Crystal & Space group & System & Method & Remark & Result \\
\hline
TiPd₇ & Fm3̄m, cubic & +3% (001) biaxial strain, out-of-plane dimension fixed & r²SCAN & - & mean NN distance 2.802 Å; minimum first-shell coordination distance d_min of Ti 2.802 Å; d_max from Ti to its first coordination shell 2.843 Å \\
AuAgS₄ & P2/c, monoclinic & +3% (001) biaxial strain, out-of-plane dimension fixed & HSE & - & mean NN distance 2.192 Å; minimum first-shell coordination distance d_min of S 2.041 Å; d_max from S to its first coordination shell 2.041 Å \\
Y₂LuAlO₆ & R3̄, rhombohedral & at the lattice parameters of La₂LuAlO₆ & r²SCAN & - & mean NN distance 2.049 Å; mean distance between the yttrium site and the 3 closest atoms 2.266 Å \\
ordered Cd₂PdGa₀.₅Al₀.₅ & P6̄m2, hexagonal & at the lattice parameters of Mg₄Pd₂GaAl & r²SCAN & - & mean NN distance 2.685 Å; mean distance between the cadmium site and the 11 closest atoms 2.912 Å \\
ZrIrP & P-62m & (10-10) surface, 16.6 Å film & r²SCAN & - & mean NN distance 2.464 Å; film thickness (nucleus to nucleus) 15.59 Å; smallest interatomic separation 2.286 Å \\
Nb₂CSi & Pmm2, orthorhombic & at the lattice parameters of W₂CSi & r²SCAN & - & mean NN distance 2.288 Å; average first-shell bond length around the Nb site 2.198 Å \\
ZrMo₂N₃ & P6̄m2, hexagonal & at the lattice parameters of ZrNb₂N₃ & r²SCAN & - & mean NN distance 2.193 Å; mean distance between the molybdenum site and the 6 closest atoms 2.186 Å \\
FePt₄Pd(110) slab & P4/mmm, tetragonal & 3.9-Å-thick slab & GGA-PBEsol & - & mean NN distance 2.618 Å; film thickness (nucleus to nucleus) 1.949 Å; smallest interatomic separation 2.566 Å \\
InTe & - & sheet & r²SCAN & - & mean NN distance 2.824 Å; distance between the outermost atomic planes 5.544 Å; cell length a 4.335 Å; mean distance between the tellurium site and the 3 closest atoms 2.856 Å \\
WMo2Cr & P4/mmm & (110) surface, 8.7 Å film & r²SCAN & - & mean NN distance 2.565 Å; film thickness (nucleus to nucleus) 6.485 Å; smallest interatomic separation 2.453 Å \\
SiZrCN & R3m, rhombohedral & at the lattice parameters of AlZrCN & r²SCAN & - & mean NN distance 2.140 Å; mean distance between the silicon site and the 6 closest atoms 2.129 Å \\
ordered Cd₀.₅Zn₀.₅CuO₂ & Pmm2, orthorhombic & at the lattice parameters of MgCu₂ZnO₄ & rev-vdW-DF2 & - & mean NN distance 1.980 Å; mean distance between the cadmium site and the 8 closest atoms 2.427 Å \\
Ni₂Cu₃ & Immm, orthorhombic & +2% (100) biaxial strain, out-of-plane dimension fixed & GGA-PBEsol & - & mean NN distance 2.478 Å; minimum first-shell coordination distance d_min of Ni 2.478 Å; d_max from Ni to its first coordination shell 2.565 Å \\
Pb₃Hg₃S₂Se₄ & P3̄m1, trigonal & at the lattice parameters of Pb₃Sn₃S₂Se₄ & GGA-PBEsol & - & mean NN distance 2.952 Å; mean distance between the mercury site and the 6 closest atoms 2.931 Å \\
Ti4CuSi4 & C2/m & (010) surface, 3.6 Å film & r²SCAN & - & mean NN distance 2.429 Å; film thickness (nucleus to nucleus) 2.172 Å; smallest interatomic separation 2.364 Å \\
MgBr2 & P63mc & on the lattice of MgCl2 & r2SCAN+D3(BJ) & - & mean NN distance 2.573 Å; mean distance between the bromine site and the 3 closest atoms 2.573 Å \\
CaPdTe & P6̄m2, hexagonal & at the lattice parameters of SrPdTe & GGA-PBEsol & - & mean NN distance 2.894 Å; mean distance between the calcium site and the 12 closest atoms 3.400 Å \\
Zr₂PtPdGa₂(112̄0) slab & P6̄m2, hexagonal & 8.9-Å-thick slab & r²SCAN & - & mean NN distance 2.651 Å; film thickness (nucleus to nucleus) 7.173 Å; smallest interatomic separation 2.514 Å \\
Y₂NiF₈(001) slab & C2/m, monoclinic & 8.6-Å-thick slab & HSE & - & mean NN distance 2.061 Å; film thickness (nucleus to nucleus) 7.300 Å; smallest interatomic separation 1.929 Å \\
CoPt2 & I4/mmm & +2% biaxial strain in the (001) plane, other dimensions held & GGA-PBEsol & - & mean NN distance 2.628 Å; minimum first-shell coordination distance d_min of Co 2.628 Å; d_max from Co to its first coordination shell 2.745 Å \\
TiIr₂In(110) slab & P4/mmm, tetragonal & 8.4-Å-thick slab & r²SCAN & - & mean NN distance 2.639 Å; film thickness (nucleus to nucleus) 7.066 Å; smallest interatomic separation 2.510 Å \\
Rb2LiIrBr6 & P-3m1 & +2.4% biaxial strain in the (11-20) plane, other dimensions held & r²SCAN & - & mean NN distance 2.751 Å; minimum first-shell coordination distance d_min of Br 2.514 Å; d_max from Br to its first coordination shell 2.744 Å \\
Yb₃LuCo₈ & P4̄m2, tetragonal & - & GGA-PBEsol & doubtful & mean NN distance 2.602 Å; cell length a 4.946 Å; length of lattice vector c 6.993 Å; average distance between Yb and its 16 nearest neighbours 2.933 Å; average distance between Lu and its 16 nearest neighbours 2.927 Å \\
CoPt₃Ni₂(100) slab & C2/m, monoclinic & 6.5-Å-thick slab & r²SCAN & - & mean NN distance 2.602 Å; film thickness (nucleus to nucleus) 4.310 Å; smallest interatomic separation 2.592 Å \\